Re (rhenium) (No. 194) | MS0 | unit cell volume: 57.46 Å³ | number of atoms in the cell: 4
C3H3IN2O3 (No. 11) | rVV10 | unit cell volume: 305.6 Å³ | number of formula units Z: 2
CeRuPO (P4/nmm) | r2SCAN+rVV10 | unit cell volume (8 atoms): 127.6 Å³
LiNiF3 (No. 1) | r2SCAN+rVV10 | unit cell volume: 198.4 Å³ | number of atoms in the cell: 20
Cs2LiAgBr2Cl2 (No. 25) | r2SCAN+D3(BJ) | unit cell volume (8 atoms): 253.8 Å³
chalcopyrite lithium indium diselenide | PET-OMat-S (machine-learned potential) | unit cell volume: 433.1 Å³ | number of atoms in the cell: 16
ordered Ga0.5Al0.5BP2 (No. 6) | PBE0 | unit cell volume (8 atoms): 126.7 Å³
ordered In0.5Ga2.5N2 (No. 8) | r²SCAN | unit cell volume: 276.6 Å³ | number of atoms in the cell: 20 | volume per atom: 13.83 Å³
LiBaGaAs2 (No. 12) | r²SCAN | unit cell volume: 483.4 Å³ | number of formula units Z: 4 | volume per atom: 24.17 Å³
Sr2MnGe2O6N (No. 113) | r²SCAN | unit cell volume (24 atoms): 363.4 Å³ | volume per atom: 15.14 Å³
Ca2AsI (R-3m) | PBEsol | unit cell volume (hexagonal axes, Z = 3): 357.7 Å³ | volume per atom: 29.81 Å³
CsPdF5 (P21) | r2SCAN+rVV10 | unit cell volume: 234.5 Å³ | number of atoms in the cell: 14
Fr2CsBiH2F4 (No. 139) | r2SCAN+D3(BJ) | unit cell volume: 509.0 Å³ | number of atoms in the cell: 20
InBNAs (No. 156) | rev-vdW-DF2 | unit cell volume: 119.3 Å³ | number of atoms in the cell: 8
Hf3NbO8 (No. 38) | MACE-MPA-0 (machine-learned potential) | unit cell volume: 268.1 Å³ | number of atoms in the cell: 24
RbKTlFeO4 (No. 82) | PBEsol (remark: not the ground state) | unit cell volume: 287.2 Å³ | number of atoms in the cell: 16